{"compound": "Pb2AlTaO6", "space_group": "R-3", "method": "MACE-MPA-0 (machine-learned potential)", "unit cell volume (hexagonal axes, 30 atoms) [Å³]": 376.3}
{"compound": "TeAsI", "space_group": "P3m1", "method": "r2SCAN+D3(BJ)", "unit cell volume [Å³]": 95.68, "number of atoms in the cell": 3}
{"compound": "Rh2Zn", "space_group": "Cm", "method": "DFT-r2SCAN", "unit cell volume [Å³]": 163.7, "number of atoms in the cell": 12}
{"compound": "KGdSiTe4", "space_group": "P21", "method": "r2SCAN+rVV10", "unit cell volume (14 atoms) [Å³]": 481.2, "volume per atom [Å³]": 34.37}
{"compound": "TaSi", "space_group": "Fm-3m", "method": "DFT-PBEsol", "unit cell volume [Å³]": 133.0, "number of formula units Z": 4, "volume per atom [Å³]": 16.62}
{"compound": "ScPt2Al2", "space_group": "P21/m", "method": "DFT-r2SCAN", "unit cell volume (10 atoms) [Å³]": 172.6}
{"compound": "Co8RuGe8Te7", "space_group": "P1", "method": "r2SCANh", "unit cell volume [Å³]": 416.6, "number of formula units Z": 1}
{"compound": "Y2ZrRh3", "space_group": "P-3m1", "method": "PET-OMat-S (machine-learned potential)", "unit cell volume (6 atoms) [Å³]": 116.5, "volume per atom [Å³]": 19.41}
{"compound": "Ni2AgSn4", "space_group": "R-3m", "method": "r2SCAN+rVV10", "unit cell volume (hexagonal axes) [Å³]": 410.4, "number of formula units Z": 3}
{"compound": "YZrAl6", "space_group": "P-6m2", "method": "r2SCAN+SOC", "unit cell volume (Z = 1) [Å³]": 146.0, "volume per atom [Å³]": 18.24}
{"compound": "K2LiSnF6", "space_group": "R-3m", "method": "DFT-r2SCAN", "unit cell volume (hexagonal axes, 60 atoms) [Å³]": 963.0, "volume per atom [Å³]": 16.05}
{"compound": "AgCuZnSiTeSe3", "space_group": "P1", "method": "DFT-PBEsol", "unit cell volume (Z = 1) [Å³]": 186.8}
{"compound": "HoThCo4", "space_group": "Pmmm", "method": "DFT-r2SCAN", "unit cell volume [Å³]": 107.9, "number of atoms in the cell": 6}
{"compound": "t-zirconium(IV) oxide", "method": "DFT-PBEsol", "unit cell volume (Z = 2) [Å³]": 66.52}
{"compound": "Lu3C2", "space_group": "P-3m1", "method": "DFT-PBEsol", "unit cell volume [Å³]": 91.13, "number of formula units Z": 1}
{"compound": "CrB-type YGe", "method": "DFT-r2SCAN", "unit cell volume [Å³]": 182.1, "number of atoms in the cell": 8, "volume per atom [Å³]": 22.76}
{"compound": "MoAu2", "space_group": "Cmcm", "method": "DFT-PBEsol", "unit cell volume (12 atoms) [Å³]": 195.5}
{"compound": "CdBeSe2", "space_group": "Pmc21", "method": "DFT-r2SCAN", "unit cell volume [Å³]": 179.1, "number of atoms in the cell": 8, "volume per atom [Å³]": 22.39}
{"compound": "Y2Pt3AuGe4", "space_group": "P-4m2", "method": "DFT-r2SCAN", "unit cell volume (Z = 1) [Å³]": 187.5, "volume per atom [Å³]": 18.75}
{"compound": "Pd2AuBi", "space_group": "Fm-3m", "method": "DFT-PBEsol", "unit cell volume (16 atoms) [Å³]": 283.5, "volume per atom [Å³]": 17.72}
{"compound": "Sc2O3 (scandium sesquioxide)", "space_group": "Pbcn", "method": "DFT-r2SCAN", "unit cell volume [Å³]": 227.9, "number of atoms in the cell": 20}
{"compound": "CaZn2Ge2", "space_group": "P4/nmm", "method": "DFT-PBEsol", "unit cell volume [Å³]": 188.1, "number of formula units Z": 2}
{"compound": "Ca26CdC27Se9", "space_group": "P3m1", "method": "B3LYP", "unit cell volume [Å³]": 1228, "number of atoms in the cell": 63}
{"compound": "Bi2MnHfS6", "space_group": "C2/m", "method": "r2SCAN+rVV10", "unit cell volume (Z = 2) [Å³]": 436.8}